{"compound": "SrBAsO5", "space_group": "P3121", "system": "electrons", "method": "HSE06 + spin-orbit coupling", "S (300 K, doping 1e+18 cm⁻³) [μV/K]": -407, "S (300 K, doping 1e+19 cm⁻³) [μV/K]": -216, "S (300 K, doping 1e+20 cm⁻³) [μV/K]": -70}
{"compound": "As3 Nd1 Zn3", "space_group": "Ama2, orthorhombic", "method": "DFT-HSE06", "remark": "4f levels left out", "theoretical band gap [eV]": 0.53}
{"compound": "Ag4 Ca2 Mg1 Sr1", "space_group": "R-3m, rhombohedral", "method": "DFT-r2SCAN", "hyperbolic bandwidth [eV]": 0.00, "interband ε2 averaged over 800–2500 nm": 40}
{"compound": "Ag1 Al6 Ca1", "space_group": "P4/mmm, tetragonal", "method": "DFT-PBEsol", "volume [Å³ per atom]": 19.7}
{"compound": "Ru4 Sc3 V1", "space_group": "R-3m, rhombohedral", "system": "+0.75% (0001) biaxial strain", "method": "DFT-PBEsol", "density of states within about 0.2 eV of the Fermi energy [states/eV per atom]": 0.577, "energy relative to the unstrained structure [meV/atom]": 1.282, "mean in-plane stress σ∥ (positive = tensile) [GPa]": 2.017}
{"compound": "Ag1 Au2 Zn1", "space_group": "Imm2, orthorhombic", "method": "DFT-r2SCAN", "product of resistivity and electron mean free path along the least favourable axis [×10⁻¹⁶ Ω m²]": 10.6}
{"compound": "GeNTe", "space_group": "Cm", "method": "r2SCAN + spin-orbit coupling", "band gap Eg including spin-orbit coupling (r2SCAN) [eV]": 1.17}
{"compound": "Li1 Mn3 S6", "space_group": "C2/m, monoclinic", "method": "DFT-r2SCAN", "Js [T]": 0.62, "spin polarisation P(EF) [%]": 100}